Calculated properties

Q: What does r2SCAN give for cubic Ra2ZnTeO6 [No. 225]?
A: The mean electron effective mass is 0.21 electron masses.

Task: estimate the mBEEF result for a neutral Cu self-interstitial in monoclinic CuI2O6 [No. 11] (36-atom supercell, referenced to the pure elements) (remark: doubtful: it includes the strain energy of another functional's geometry).
Answer: formation energy 1.19 eV

Task: estimate the r2SCAN result for tetragonal CaPd2Ga2 [No. 139].
Answer: states at the Fermi level 0.44 per eV per atom

Task: estimate the LDA result for Tl2GeS [I-42d].
Answer: lowest optical phonon at the zone centre (negative if imaginary) 26.73 cm⁻¹

Q: What does r2SCAN give for cubic ordered In0.75Al0.25P [No. 215]?
A: The bulk modulus is 74 GPa.

Task: estimate the r2SCAN result for orthorhombic ZrIr6Al5 [No. 65].
Answer: mean Bader charge (Zr) 1.80 e, mean Bader charge (Ir) -2.13 e and mean Bader charge (Al) 2.20 e

Q: What does PBEsol give for orthorhombic KO [No. 64]?
A: The onset of strong absorption (10 per μm) is 3.394 eV, the reflectance at 589 nm is 7.391 %, the refractive index at 589 nm is 1.747, the extinction coefficient at 589 nm is 0.000, the refractive index at 193 nm is 1.922 and the extinction coefficient at 193 nm is 0.370.

Task: estimate the r2SCAN result for trigonal K3PuV2O8 [No. 164].
Answer: magnetisation 0.25 T

Task: estimate the SG4 result for rhombohedral PdPt2Sb2 [No. 166] (under uniaxial strain of +1% in the [11-20] direction).
Answer: density of states within about 0.2 eV of the Fermi level 0.365 states/eV per atom, energy relative to the unstrained cell 0.299 meV/atom and uniaxial stress, positive in tension 0.495 GPa

Task: estimate the PBEsol result for cubic Ca3GaN [No. 221].
Answer: density of states within about 0.2 eV of the Fermi level 0.736 states/eV per atom, shear modulus (Hill average) 38.69 GPa, Young's modulus (Hill average) 93.84 GPa, elastic constant C11 103.6 GPa, elastic constant C12 29.89 GPa and elastic constant C44 39.96 GPa

Q: What does r²SCAN+rVV10 give for monoclinic In3Ga2Bi2 [No. 12]?
A: The band centre from the Fermi level (filled shells, Ga 4p) is -3.57 eV, the electrons per atom (filled shells, Bi 6s) is 1.7, the band centre from the Fermi level (filled shells, Bi 6s) is -10.78 eV, the electrons per atom (filled shells, Bi 6p) is 3.2 and the band centre from the Fermi level (filled shells, Bi 6p) is -2.71 eV.

Q: What does r2SCAN give for trigonal Hf4CP2N [No. 164]?
A: The colour CIELAB (L*) is 75, the colour CIELAB (a*) is 4, the colour CIELAB (b*) is 2 and the colour CIELAB (C*) is 4.

Q: What does MS2 give for trigonal RbSnAs [No. 156]?
A: The volume is 33.6 Å³ per atom.

Task: estimate the r2SCAN result for tetragonal Sr2Pd4ZnAs3 [No. 115].
Answer: nearest neighbours (Pd–As) 2.51 Å, nearest neighbours (Pd–Zn) 2.53 Å and nearest neighbours (Sr–As) 3.32 Å

Task: estimate the r²SCAN+rVV10 shifted to the HSE06 gap result for tetragonal CsAuS2 [No. 127].
Answer: refractive index at long wavelengths 2.43, electronic permittivity 5.92, refractive index at 589 nm 2.71, birefringence at long wavelengths 0.671, birefringence at 589 nm 0.962 and onset of direct absorption at 1 per μm 2.56 eV

Task: estimate the r2SCAN result for tetragonal Mn2N [No. 136].
Answer: formation energy -0.49 eV per atom

Q: What does HSE06 give for tetragonal BaTa2O6 [No. 123] (in the unit cell of SrTa2O6)?
A: The theoretical smallest direct gap is 4.093 eV.
When unstrained BaTa2O6 (tetragonal, P4/mbm) is measured, the band gap is 3.8 eV.

Task: estimate the HSE06 result for CaMgCdCl6 [P-31c].
Answer: theoretical band gap 5.82 eV

Task: estimate the r²SCAN+U+rVV10 result for monoclinic Al2VBr8 [No. 12].
Answer: nearest neighbours (Al–Br) 2.26 Å and nearest neighbours (V–Br) 2.65 Å

Q: What does r2SCAN give for a dilute O solute in Re4TcC3 [P3m1]?
A: The heat of solution of O on C's site is -0.28 eV, the heat of solution of O on C's site at saturation is 2.16 eV and the change of volume by one atom of O on C's site is 0.6 Å³.

Task: estimate the r2SCAN result for orthorhombic Li3Mg2F7 [No. 36].
Answer: electrons per atom (filled shells, F 2p) 5.8 and band centre from the valence band top (filled shells, F 2p) -1.29 eV

Q: What does r²SCAN+rVV10 and r²SCAN give for orthorhombic Sr3AsN [No. 74]?
A: The electron Frohlich coupling is 1.32, the electron polaron binding is 44 meV, the electron polaron mass is 0.45 m_e, the hole Frohlich coupling is 1.77, the hole polaron binding is 60 meV and the hole polaron mass is 0.87 m_e.

Q: What does r2SCAN give for the (213) surface of Ti2RhAl [I4/mmm]?
A: The work function is 4.00 eV.

Q: What does r²SCAN shifted to the HSE06 gap give for triclinic Al17O21N3 [No. 1]?
A: The refractive index at 589 nm (at 30° from c) is 1.75, the refractive index at 589 nm (at 52° from b) is 1.76 and the refractive index at 589 nm (at 39° from a) is 1.76.